| compound | symmetry | theory | RPA surface energy [J m-2] |
|---|---|---|---|
| Mg3GaN | Pm-3m | RPA on RPBE's orbitals, for r²SCAN+rVV10's lowest face | 0.90 |